Computed values

According to r2SCAN+rVV10, a V_Se⁰ center in orthorhombic Ac4PtSe3 (Cmmm) (2b site (0.5, 0, 0), under Se-rich conditions) has a formation energy of 4.89 eV.
According to DFT-r2SCAN, a V_Ti⁰ center in tetragonal Ti2CN (P4/mmm) (1a position, fractional coordinates 0, 0, 0, titanium-rich environment) has a formation energy of 4.97 eV.
At the DFT-PBEsol level, a C_i⁰ center in rhombohedral Cu2Ni3Ge2 (R-3m) (28-atom cell, μi = μi(pure element)) shows a formation energy of 2.74 eV.
At the SevenNet-0+D3(BJ) (machine-learned potential) level, a V_Bi⁰ center (next to 6 S) in trigonal Bi3TeS2 (P-3m1) (48-atom cell, μi = μi(pure element)) shows a formation energy of 1.95 eV.
According to MACE-MPA-0 (machine-learned potential), a V_Pd⁰ center in tetragonal NbPd4 (I4/m) (Nb-rich environment, 40 atoms per supercell) has a formation energy of 1.32 eV.
According to DFT-r2SCAN, a V_N⁰ center in orthorhombic Zr2Re7N14 (C2221) (nitrogen-rich environment) has a formation energy of 0.58 eV.
According to MACE-MPA-0 (machine-learned potential), a Nb_V⁰ center in monoclinic NbVC (C2/m) (36-atom cell, μi = μi(pure element)) has a formation energy of -0.34 eV.
At the DFT (LDA) level, a Cd_i⁰ center in trigonal Cd2OS (P3m1) (36-atom cell, μi = μi(pure element)) (remark: doubtful: it includes the strain energy of another functional's geometry) shows a formation energy of 0.67 eV.
At the DFT-r2SCAN level, a V_S⁰ center in orthorhombic SrAg2GeS4 (I222) (sulfur-rich environment) shows a formation energy of 1.79 eV.
According to PET-MAD-S 1.6 (machine-learned potential), a neutral C-on-Si antisite (next to 3 C and 1 Ge) in Si4C3Ge (Pm) (32-atom cell, from the pure elements) has a formation energy of 3.03 eV.
At the DFT-PBEsol level, a La_i⁰ center in tetragonal La2ZnO2 (I4/mmm) (25-atom cell, μi = μi(pure element)) shows a formation energy of 2.41 eV.
At the r2SCAN+U level, a V_O⁰ center in triclinic Li2Mg3Ni2AlO8 (P-1) (oxygen-rich environment) shows a formation energy of 2.70 eV.
At the r2SCAN+rVV10 level, a neutral Cu vacancy in Cu2GeTe3 (Imm2) (Cu-rich) shows a formation energy of 0.22 eV.
At the DFT (LDA) level, a Ni_Pd⁰ center in cubic PdNi7 (Fm-3m) (Ni-rich environment, 32 atoms per supercell) (remark: doubtful: it includes the strain energy of another functional's geometry) shows a formation energy of 0.56 eV.
According to PET-OMat-S (machine-learned potential), a neutral Mg vacancy (6-fold site) in Mg3Ni4P4 (C2/m) (33-atom cell, from the pure elements) has a formation energy of 1.24 eV.
According to DFT-HSE06, a Cd_Mg⁰ center (site 2 of 2) in monoclinic MgCdHgS3 (Cm) (24-atom cell, μi = μi(pure element)) (remark: doubtful: it includes the strain energy of another functional's geometry) has a formation energy of 1.57 eV.